When Ti2W3 [R-3m, rhombohedral] is calculated with PBEsol+DMFT, the γ is 14.415 mJ/(mol K²).